DFT results

compound  symmetry  method  result
VBr<sub>4</sub>  P-42m, #111  r2SCAN+U+rVV10  energy above hull (E<sub>hull</sub>) 78 meV per atom; density 3.67 g/cm3
AuScTe<sub>2</sub>  P-42<sub>1</sub>m, #113  r2SCAN+rVV10  energy above hull (E<sub>hull</sub>) 61 meV per atom; E<sub>coh</sub> per atom 4.12 eV/atom; density 8.05 g/cm3; formation energy with SOC -0.851 eV/atom